Simulation summary

When Li2CdSiSe4 (space group Pna21) is calculated with r2SCAN meta-GGA, the total magnetic moment per formula unit is 0.00 μB.
When FeBr3 (iron(III) bromide) (space group R-3) is calculated with r2SCAN+U+rVV10, the net magnetic moment is 0.00 μB/formula unit.
We ran r2SCAN meta-GGA on BaCaFeS6Sr (space group P42/mmc) (remark: another spin order may be lower) and found that its magnetic moment is 3.66 μB/formula unit.
When CoFePt2 (space group Cmmm) is calculated with optB88-vdW, the magnetic moment is 5.42 μB/formula unit.
When BaCa4Mg2 (space group Cmmm) is calculated with r2SCAN meta-GGA, the net magnetic moment is 0.87 μB/formula unit.
When MnNi2Pt (space group R-3m) is calculated with vdW-DF (remark: not the ground state), the total spin moment is 5.01 μB per formula unit.
When Li2MnO2 (space group P-3m1) is calculated with DFT (PBEsol) (remark: other calculations of this phase find no net moment), the magnetic moment per formula unit is 5.0 μB.
When Ca3Au4Ga7 (space group Immm) is calculated with r2SCAN meta-GGA, the net moment per formula unit is 0.00 μB.
We ran HSE06 hybrid DFT on Bi12GeO20 (space group I23) and found that its total magnetic moment is 0.00 μB/formula unit.
When Fe2Ni3Pt3 (space group P-4m2) is calculated with AM05 (remark: another spin order may be lower), the M_tot per f.u. is 9.48 Bohr magnetons.
We ran r2SCAN meta-GGA on Nb2B3S (space group P-3m1) and found that its magnetic moment per formula unit is 0.00 μB.
When O4TiV (space group P-421m) is calculated with vdW-DF-cx (remark: other calculations of this phase find no net moment), the total spin moment per formula unit is 1.00 μB.
When A15 triniobium aluminide (space group Pm-3n) is calculated with DFT (PBE), the net magnetic moment is 0.00 μB/formula unit.
When AuF8LaPb (space group I-4) is calculated with r2SCAN meta-GGA, the magnetic moment is 0.00 μB per formula unit.
When Cl4Cs2I5Ta3 (space group C2/m) is calculated with rev-vdW-DF2, the net magnetic moment is 0.00 μB per formula unit.
When YbRu2Ge2 (space group I4/mmm) is calculated with r2SCAN meta-GGA, the total magnetic moment is 0.00 μB per formula unit.
When AlPS4 (aluminum thiophosphate) (space group P222) is calculated with r2SCAN meta-GGA, the magnetic moment is 0.00 μB per formula unit.
When CoFePt6 (space group I4/mmm) is calculated with rMS-RPBEl (remark: another spin order may be lower), the M_tot per f.u. is 6.61 Bohr magnetons.
When Li2Mn3O10Si3 (space group C2/c) is calculated with HSE06 hybrid DFT, the total spin moment is 0.00 μB per formula unit.
When MoS4V (space group P-6m2) is calculated with DFT-LDA, the total magnetic moment is 0.01 μB per formula unit.
We ran r2SCAN meta-GGA on La2Se4Sr (space group I-42d) and found that its net magnetic moment is 0.00 μB/formula unit.
When FePd2Zr6 (space group P-62m) is calculated with r2SCAN meta-GGA, the total spin moment per formula unit is 0.00 μB.
When Mg5Mo2O30Sr10W3 (space group I4/m) is calculated with r2SCAN meta-GGA, the total magnetic moment is 0.00 μB per formula unit.
We ran r2SCAN+rVV10 on VAs2 (space group Immm) and found that its total spin moment per formula unit is 0.00 μB.
When Lu2O5SrZn (space group P3m1) is calculated with HSEsol, the magnetic moment per formula unit is 0.00 μB.
When KLaTc2O6 (space group Cmmm) is calculated with r2SCAN meta-GGA, the total magnetic moment is 0.00 μB/formula unit.
When FeNa3O3 (space group Cc) is calculated with r2SCAN+U, the M_tot per f.u. is 0.00 Bohr magnetons.
We ran r2SCAN+rVV10 on InNa5Te3 (space group Pnma) and found that its total magnetic moment is 0.00 μB per formula unit.
We ran r2SCAN+rVV10 on F3Hg3O2Tl (space group R-3m) and found that its total magnetic moment per formula unit is 0.00 μB.
We ran r2SCAN+rVV10 on K3LaS6U2 (space group C2/m) and found that its total spin moment is 6.0 μB per formula unit.
When Ge4SbTe3 (space group R-3m) is calculated with r2SCAN+rVV10, the net magnetic moment is 0.00 μB per formula unit.
When MnAl (space group P4/mmm) is calculated with r2SCAN meta-GGA (remark: other calculations of this phase find no net moment), the total magnetic moment is 3.23 μB per formula unit.